Within MACE-MPA-0 (a learned potential that was trained on PBE), at its own relaxed structure and not DFT's, ReCl3 (space group R-3m) is found to have a cell volume V (hexagonal axes) of 2128 Å³ and a number of formula units Z of 18.
Within DFT (LDA), rhombohedral CdGaSbSe (space group R3m, #160) is found to have a unit-cell volume (hexagonal axes, Z = 3) of 328.5 Å³.